Computed values

DFT-HSE06 gives CsKNpO4 in I4mm a theoretical band gap of 3.45 eV.

DFT-r2SCAN predicts that monoclinic AuBa<sub>2</sub>In<sub>3</sub> in Cm, no. 8 has a ρλ product along the least favorable axis of 38.8 ×10⁻¹⁶ Ω m² and a spin polarization of the current of 8 %.

r2SCAN+rVV10 shifted to the HSE06 gap predicts that tetragonal AgF<sub>9</sub>Xe in I4/m, no. 87 has a direct-transition absorption onset at α = 1 × 10⁴ cm⁻¹ of 4.05 eV, a theoretical optical absorption onset relative to E<sub>g</sub> of 0.48 eV, a direct-transition absorption onset at α = 10 × 10⁴ cm⁻¹ of 4.93 eV, an α at 589 nm (direct transitions only) of 0.00 per μm and a limiting efficiency of a 0.5-micrometre-thick solar cell based on the direct absorption spectrum of 0.2 %.

DFT-r2SCAN predicts that monoclinic B<sub>2</sub>La<sub>4</sub>N<sub>5</sub> in C2/m, no. 12 has an elastic shear modulus of 73.7 GPa, a Young's modulus (Y) of 188 GPa, a Poisson coefficient of 0.27, a calculated density of 6.53 g cm⁻³, a bulk modulus −V(∂P/∂V) of 137 GPa and an elastic anisotropy (universal index) of 0.25.

HSE06 + SOC gives positive charge carriers (holes) in hexagonal BaO<sub>3</sub>Ti in P6<sub>3</sub>/mmc, no. 194 a peak relaxation-time-normalized power factor at 300 K of 7.9 ×10¹⁰ W/(m K² s), a peak relaxation-time-normalized power factor at 600 K of 22 ×10¹⁰ W/(m K² s) and a peak relaxation-time-normalized power factor at 900 K of 30 ×10¹⁰ W/(m K² s).

DFT-r2SCAN predicts that hexagonal BNi<sub>4</sub>Tb in P6/mmm, no. 191 has a real dielectric function ε<sub>1</sub>(633 nm) of -6.2 and an imaginary part of the relative permittivity at 633 nm of 27.

r2SCAN+rVV10 gives AgScP2S6 in P-31c an elastic shear modulus of 17.2 GPa, a Young's modulus (Y) of 43.6 GPa, a Poisson coefficient of 0.27, a calculated density of 3.18 g cm⁻³, a bulk modulus −V(∂P/∂V) of 25.1 GPa and an elastic anisotropy (universal index) of 2.3.

DFT-HSE06 gives Sr2PtZn3Ga4 in P-4m2 an electronic DOS in a window of about ±0.2 eV centered on the Fermi energy of 0.361 states/eV per atom.

DFT-r2SCAN predicts that Au<sub>3</sub>In on top of AlGaN<sub>2</sub>(000-1) has a γ<sub>int</sub> of 1.60 J/m2.

HISS predicts that RbSnInBr6 in P312 has a compression modulus of 11 GPa.

DFT-HSE06 predicts that the (10-1) facet of monoclinic Ca<sub>2</sub>N<sub>4</sub>TiZr in P2/m, no. 10 (N termination above CaZr, from the bulk band edges) has a surface ionisation energy of 3.36 eV.

r2SCAN + SOC predicts that orthorhombic Al<sub>2</sub>As<sub>2</sub>CsO<sub>7</sub>Rb in Imm2, no. 44 has a hole-band spin splitting of 0.00 meV and a spin-orbit-induced spin splitting in the conduction band of 1 meV.

DFT-HSE06 gives hexagonal Dy<sub>2</sub>O<sub>3</sub> (remark: 4f levels left out) a theoretical minimum direct band gap of 5.95 eV. Experiment gives Dy2O3 (Ia-3) a band gap of 4.9 eV.

DFT-r2SCAN gives GdRh3C in Pm-3m (remark: without LO-TO splitting) a highest phonon wavenumber at q = 0 (without LO–TO splitting) of 305 cm^-1.

SevenNet-0 (machine-learned potential) predicts that monoclinic AsBaSn in P2<sub>1</sub>/m, no. 11 has a softest optical mode frequency at q = 0 (negative if unstable) of 33.34 cm^-1.

DFT-r2SCAN gives orthorhombic C<sub>2</sub>NbTh in Pnma, no. 62 a reflectivity (450 nm) of 44 %, a reflectivity (550 nm) of 44 %, a reflectivity (633 nm) of 44 % and a reflectivity (650 nm) of 43 %.

DFT-HSE06 gives CaMg3Sn2 in C2/m a theoretical band gap of 0.00 eV.

r2SCAN+rVV10 predicts that monoclinic S<sub>3</sub>Sn<sub>2</sub>Tl<sub>2</sub> in C2/c, no. 15 has a second-order elastic constant C<sub>46</sub> of 6.6 GPa.

DFT-r2SCAN gives orthorhombic Ni<sub>2</sub>P<sub>3</sub>Ti<sub>4</sub> in Amm2, no. 38 a net magnetic moment μ of 0.00 μB per atom.

DFT-HSE06 gives orthorhombic LiPRb<sub>2</sub>Se<sub>4</sub> in Fddd, no. 70 a theoretical minimum direct band gap of 2.73 eV and a theoretical E<sub>g</sub>^SOC of 2.67 eV.

DFT-r2SCAN gives SrNbVO6 in P3 a highest polar longitudinal optical phonon frequency of 838 cm^-1.

DFT-r2SCAN gives cubic Ge<sub>12</sub>Pd<sub>4</sub>Sr in Im-3, no. 204 a per-atom electron population of the occupied Pd(4d) states of 9.2, an occupied Pd 4d band center relative to the Fermi level of -3.78 eV, a per-atom electron population of the occupied Ge(4s) states of 1.5, an occupied Ge 4s band center relative to the Fermi level of -8.10 eV, a per-atom electron population of the occupied Ge(4p) states of 2.6 and an occupied Ge 4p band center relative to the Fermi level of -3.02 eV.

DFT-r2SCAN gives orthorhombic Mg<sub>6</sub>YZn<sub>6</sub> in Immm, no. 71 a per-atom electron population of the occupied Y(4d) states of 3.1, an occupied Y 4d band center relative to the Fermi level of -1.61 eV, a per-atom electron population of the occupied Zn(3d) states of 10 and an occupied Zn 3d band center relative to the Fermi level of -7.70 eV.

DFT-r2SCAN gives hexagonal Ba<sub>4</sub>In<sub>6</sub>Sr in P-6m2, no. 187 an elastic shear modulus of 12.8 GPa, a Young's modulus (Y) of 33.5 GPa, a Poisson coefficient of 0.31, a calculated density of 5.55 g cm⁻³, a bulk modulus −V(∂P/∂V) of 28.5 GPa and an elastic anisotropy (universal index) of 0.94.